tetragonal K$_{2}$LaNbO$_{6}$ [P$\bar{4}$2$_{1}$m] by DFT-r2SCAN -> total spin moment per formula unit 0.00 μB
orthorhombic NbS$_{8}$Ta$_{2}$V [Pmmm] by DFT-r2SCAN (remark: another spin order may be lower) -> total spin moment 2.05 μB/formula unit
monoclinic Lu$_{2}$O$_{12}$W$_{3}$ [C2/c] by r2SCANh -> magnetic moment per formula unit 0.00 μB
V5Si3 [I4/mcm] by DFT-PBEsol -> magnetic moment per formula unit 0.00 μB
Fe3Co4Ga [P4/mmm] by DFT-r2SCAN -> magnetic moment 14.97 μB/formula unit
monoclinic CaF$_{6}$Sn [P2$_{1}$/c] by rev-vdW-DF2 -> magnetic moment 0.00 μB/formula unit
monoclinic Ag$_{2}$HgSe$_{3}$SiTe [Cm] by r2SCAN+rVV10 -> magnetic moment 0.00 μB/formula unit
orthorhombic CaFeOSe [Pnma] by DFT-r2SCAN -> total spin moment 0.00 μB per formula unit
monoclinic Br$_{2}$INbSe [P2/c] by DFT-r2SCAN -> magnetic moment 0.00 μB/formula unit
tetragonal O$_{2}$SrY$_{2}$ [I4/mmm] by r2SCAN+rVV10 (remark: the magnetic order is undecided) -> net magnetic moment 0.18 μB/formula unit
monoclinic Se$_{3}$Zr$_{2}$ [C2/m] by DFT-r2SCAN -> net moment 0.00 μB/formula unit
hexagonal Hf$_{3}$KN$_{4}$ [P6$_{3}$/mmc] by r2SCAN+rVV10 -> magnetic moment per formula unit 0.00 μB
GdAu3O6 [P-3] by PBE0 (remark: the magnetic order is undecided) -> M$_{tot}$ per f.u. 7.0 μ_B
tetragonal AgSbSnY [P4/nmm] by DFT-r2SCAN -> M$_{tot}$ per f.u. 0.00 μ_B
KNaNiF4 [I4mm] by DFT-r2SCAN -> total magnetic moment per formula unit 0.00 μB
monoclinic CrS$_{6}$V$_{2}$ [C2/m] by GAM (remark: another spin order may be lower) -> magnetic moment per formula unit 4.08 μB
tetragonal Fe$_{2}$Hf$_{3}$Mn [P4/mmm] by DFT-r2SCAN -> net moment per formula unit 0.00 μB
cubic AuCo$_{7}$ [Fm$\bar{3}$m] by DFT-PBEsol (remark: another spin order may be lower) -> net moment per formula unit 11.22 μB
cubic LuNaSn [F$\bar{4}$3m] by DFT-r2SCAN -> total magnetic moment per formula unit 0.00 μB
tetragonal Cl$_{4}$Mn$_{2}$O [I4$_{1}$/amd] by r2SCAN+U -> total spin moment 0.00 μB/formula unit
orthorhombic La$_{2}$Mn$_{4}$Sn$_{4}$Y [Immm] by DFT-r2SCAN (remark: not the ground state) -> total spin moment per formula unit 16.62 μB
rhombohedral AlCo$_{3}$CuTa [R3m] by DFT-r2SCAN (remark: another spin order may be lower) -> total magnetic moment 4.08 μB per formula unit
tetragonal AsBaHZn [P4/nmm] by r2SCAN+rVV10 -> total magnetic moment per formula unit 0.00 μB
rhombohedral AlAu$_{3}$O$_{2}$ [R$\bar{3}$m] by DFT-r2SCAN -> total magnetic moment 0.00 μB per formula unit
Fe3Si [Fm-3m] by DFT-r2SCAN -> magnetic moment per formula unit 6.62 μB
monoclinic CaN$_{2}$Sr [C2/m] by DFT-r2SCAN -> total spin moment per formula unit 0.00 μB
trigonal F$_{6}$InMoZn [P312] by HSE12s -> magnetic moment per formula unit 3.00 μB
Sr2TiMnTe6 [P-3m1] by DFT-PBE (remark: another spin order may be lower) -> magnetic moment per formula unit 3.32 μB
EuNi₃N₃ (europium nickel nitride) [Pmm2] by DFT-r2SCAN (remark: the magnetic order is undecided) -> magnetic moment per formula unit 4.53 μB
Sr2Bi2Te5 [P-3m1] by r2SCAN+rVV10 -> total magnetic moment 0.00 μB per formula unit
triclinic Mo$_{3}$Nb$_{8}$O$_{32}$Os [P1] by DFT-HSE06 (remark: the magnetic order is undecided) -> magnetic moment per formula unit 2.00 μB
cubic CoTi [Pm$\bar{3}$m] by optB86b-vdW -> total magnetic moment 0.73 μB per formula unit